Computed values

Ag1 Li1 Mg1 O2 (C2/m, #12)
functional: r²SCAN
cell volume V: 219.6 Å³
number of atoms in the cell: 20
volume per atom: 10.98 Å³

Ag1 In1 O6 Ti2 (I-42m, #121)
functional: DFT-LDA
conventional cell volume (20 atoms): 213.8 Å³

Sb1 Se1 Th1 (P4/nmm, #129)
functional: r²SCAN+rVV10
unit cell volume (Z = 2): 159.4 Å³
volume per atom: 26.56 Å³

HgZnAs4 (Pc)
functional: HSEsol
cell volume: 294.8 Å³
number of formula units Z: 2

As3 In4 P1 (Cm, #8)
functional: DFT-LDA
unit-cell volume: 430.7 Å³
number of formula units Z: 2

ordered WS0.5Se1.5 (Pmm2, #25)
functional: rVV10
unit cell volume: 248.3 Å³
number of atoms in the cell: 12
volume per atom: 20.70 Å³

TiV2O4 (Cmmm)
functional: HSE
cell volume (14 atoms): 153.9 Å³
volume per atom: 10.99 Å³

ordered Sn0.375Ge0.625 (P3m1, #156)
functional: GGA-PBEsol
unit cell volume: 216.9 Å³
number of atoms in the cell: 8

Co2 Fe1 Ir2 Mn1 Pb2 (P-4m2, #115)
functional: r²SCAN
volume of the conventional unit cell: 124.2 Å³
number of atoms in the cell: 8

Mg1 Se2 Te3 Zn4 (R3m, #160)
functional: r²SCAN
unit cell volume (hexagonal axes, 30 atoms): 812.7 Å³
volume per atom: 27.09 Å³

Rh1 Ti1 (P-6m2, #187)
functional: GGA-PBEsol
volume of the conventional unit cell (2 atoms): 29.17 Å³
volume per atom: 14.58 Å³

K2Ag2GeSe4 (P2/c)
functional: r²SCAN+rVV10
unit-cell volume: 473.6 Å³
number of formula units Z: 2

Al1 Au2 La1 O4 (C2/m, #12)
functional: HSE
unit-cell volume (16 atoms): 239.0 Å³

Au4Ge3 (R-3m)
functional: PBE+D3(BJ)
volume of the conventional unit cell (hexagonal axes, 21 atoms): 388.5 Å³

Bi3SbSi2O10 (P1)
functional: GGA-PBEsol
cell volume V: 219.9 Å³
number of formula units Z: 1

Sc2ZrNiCu2Ga3 (Amm2)
functional: PET-OMat-S (machine-learned potential)
remark: doubtful: it relaxed to a cell whose proportions differ from the given one's by over 8%
cell volume V (18 atoms): 292.4 Å³
volume per atom: 16.24 Å³